Calculated properties

According to r2SCAN+U+rVV10, monoclinic RbInCrCl6 (C2, monoclinic) has an E_hull of 21 meV per atom and a crystal density of 2.91 g/cm^3. At the r2SCAN+rVV10 level, orthorhombic CuPdBrCl3 (Pbam, orthorhombic) shows a G-modulus of 10 GPa and an elastic modulus of 25 GPa. According to vdW-DF3-opt2, W2S3Se (Pc) has a calculated minimum direct energy gap of 1.646 eV. At the r2SCAN level, monoclinic As6O13 (P21/m, monoclinic) shows an E_hull of 166 meV per atom, a cohesive energy of the solid of 3.91 eV per atom and a crystal density of 5.06 g/cm^3. According to HSE06, rhombohedral Na5Ce3Te8 (R-3m, rhombohedral) has a largest unsigned sphere-projected magnetic moment among cerium sites of 1.00 μ_B and a largest unsigned sphere-projected magnetic moment among tellurium sites of 0.22 μ_B. According to r2SCAN, tetragonal ZrTa5Nb4 (P4/mmm, tetragonal) (remark: metallic, and in good metals electrons carry most of the heat) has a bulk-to-shear modulus ratio of 3.55, a P-wave velocity VP of 4.40 km/s, a S-wave velocity VS of 1.99 km/s, an average elastic wave velocity vm of 2.24 km/s, a Debye characteristic temperature of 252 K and a glass limit of κ_lat of 0.67 W/m-K. At the r2SCAN+U+rVV10 level, PbMnIn2Br6 (P21/c) shows a Pb 6s orbital occupancy per atom of 2.0, a DOS-weighted average of E − E_VBM over occupied Pb 6s states of -7.24 eV, a Pb 6p orbital occupancy per atom of 1.4, a Mn 3d orbital occupancy per atom of 5.2, a DOS-weighted average of E − E_VBM over occupied Mn 3d states of -3.95 eV and an In 5s orbital occupancy per atom of 2.0. According to HSE06, tetragonal MnIr2Al3 (P4/mmm, tetragonal) (remark: doubtful: it relaxed to a cell whose proportions differ from the given one's by over 8%) has a calculated band gap of 0.0 eV. At the r2SCAN level, rhombohedral NaSr3TaS6 (R-3c, rhombohedral) shows an E_hull of 6 meV per atom, a cohesive energy of the solid of 4.84 eV per atom, a crystal density of 4.17 g/cm^3 and an E_form (SOC) of -1.914 eV per atom. At the r2SCAN+rVV10 level, orthorhombic Ba2Si2Te5 (Pna21, orthorhombic) shows a Ba 5p orbital occupancy per atom of 6.0, a DOS-weighted average of E − E_VBM over occupied Ba 5p states of -13.16 eV, a Si 3p orbital occupancy per atom of 2.6, a Te 5s orbital occupancy per atom of 1.8, a DOS-weighted average of E − E_VBM over occupied Te 5s states of -10.54 eV and a Te 5p orbital occupancy per atom of 4.7. According to r2SCAN+rVV10, BaSrS2 (R-3m) (at 300 K) has a κL,a of 6.0 W/m-K, a κL along b of 6.0 W/m-K and a lattice thermal conductivity κl in the c direction of 6.2 W/m-K. At the r2SCAN level, tetragonal CrRu2Ir (P4/mmm, tetragonal) shows an interband contribution to ε2 at 3 eV of 30 and an interband contribution to ε2 at 5 eV of 6.5. At the r2SCAN+rVV10 level, monoclinic Tl3InNp2S6 (C2/m, monoclinic) shows a Fermi-level density of states g(EF) in the presence of SOC of 0.20 per eV per atom. According to r2SCAN, hexagonal U2Re3Si (P63/mmc, hexagonal) has an enthalpy of formation of -0.2 eV per atom. According to r2SCAN, tetragonal Ti2MnNiPt2Ga2 (P-4m2, tetragonal) has a magnetic polarization J of 0.066 T and a degree of spin polarisation at the Fermi energy of 10 %. According to HSE06, a (010) slab of monoclinic SrBiO3 (terminated by O over O and SrO, from the bulk band edges) has an E_vac − E_VBM of 5.2 eV. At the HSE06 level, the Mg_Zr-N_O associate in monoclinic zirconia (P21/c, monoclinic) shows a total magnetic moment in charge state +3 of 0 μ_B, a total magnetic moment in charge state +2 of 1 μ_B, a total magnetic moment in charge state +1 of 0 μ_B, a total magnetic moment in charge state 0 of 1 μ_B and a total magnetic moment in charge state -3 of 0 μ_B. At the r2SCAN level, orthorhombic Ca2SiN2 (Cmce, orthorhombic) (remark: metallic, and in good metals electrons carry most of the heat) shows a bulk-to-shear modulus ratio of 1.80, a P-wave velocity VP of 7.27 km/s, a S-wave velocity VS of 4.10 km/s, an average elastic wave velocity vm of 4.56 km/s, a Debye characteristic temperature of 549 K and a glass limit of κ_lat of 1.4 W/m-K. At the r2SCAN level, CuScOS (P4/nmm) shows an electron DOS mass mde of 6.6 m₀, an effective density of states for electrons at room temperature of 4.3e+20 cm⁻³, a CB1–CB2 separation of 0.00 eV, a mh* of 1.1 m₀, a m*_DOS,h of 3.3 m₀ and a Nv at room temperature of 1.5e+20 cm⁻³. According to r2SCAN, orthorhombic Zr4CuGa3 (Pmm2, orthorhombic) has a worst-axis ρ0λ of 24.1 ×10⁻¹⁶ Ω m². At the r2SCAN shifted to the HSE06 gap+SOC level, tetragonal PbAtF (P4/nmm, tetragonal) shows a calculated excess of the optical onset over the energy gap of 0.43 eV, a direct-transition absorption onset at α = 10 × 10⁴ cm⁻¹ of 2.59 eV, an α_dir(589 nm) of 3.4 per μm and an ideal solar cell efficiency η (thickness L = 0.5 μm, direct absorption) of 21.3 %. According to r2SCAN, Cu2(OH)3Cl (Pnma) has a stiffness coefficient c11 of 141 GPa, a stiffness coefficient c12 of 43.2 GPa, a stiffness coefficient c13 of 53.0 GPa, a stiffness coefficient c22 of 119 GPa, a stiffness coefficient c23 of 63.1 GPa and a stiffness coefficient c33 of 84.6 GPa. According to HSE06, the B_Si-O_i associate in beta-silicon nitride (P63/m, hexagonal) (remark: the host may rearrange around B_Si–O_i(-3); B_Si–O_i can rearrange into a lower defect; the host may rearrange around O_i(-2)) has a pair binding energy ((B_Si–O_i)^3- from B_Si^- + O_i^2-, > 0 is attractive) of -0.51 eV. At the r2SCAN+U level, tetragonal Li2LaNpF8 (I-4, tetragonal) shows a Np local moment of 3.50 μ_B. At the r2SCAN level, orthorhombic TiPd4Zn3 (Pmma, orthorhombic) shows an average Bader volume of Ti of 9.6 Å^3, an average Bader volume of Pd of 17.5 Å^3 and an average Bader volume of Zn of 11.7 Å^3. According to r2SCAN+SOC, conduction electrons in pucherite (bismuth vanadate) has a largest ratio of power factor to scattering time at room temperature of 28 ×10¹⁰ W/(m K² s), a largest ratio of power factor to scattering time at 600 K of 44 ×10¹⁰ W/(m K² s) and a largest ratio of power factor to scattering time at 900 K of 51 ×10¹⁰ W/(m K² s). According to r2SCAN, a (410) slab of monoclinic MnFeSi2 (P21, monoclinic) has a surface energy σ of 1.9 J m-2. According to r2SCAN, La10Ga3Sb3 (P-62m) has a Curie point Tc of 221 K, a mean-field transition temperature TMF of 346 K, a TCW of 327 K and an energy span of the magnon dispersion of 678 meV. According to r2SCAN, cubic Mg3Cd (Fm-3m, cubic) has a volume of 21 Å^3/atom. According to MACE-MPA-0 (machine-learned potential), tetragonal Rb2TiWN4 (I-4, tetragonal) has an enthalpy of formation of -0.8 eV per atom. At the r2SCAN+rVV10 level, NaGeBr3 (R3c) shows an E_hull of 19 meV per atom, a cohesive energy of the solid of 2.97 eV per atom and a crystal density of 3.76 g/cm^3. At the HSE06 level, orthorhombic LiScZrS4 (Imma, orthorhombic) shows a calculated band gap of 1.9 eV.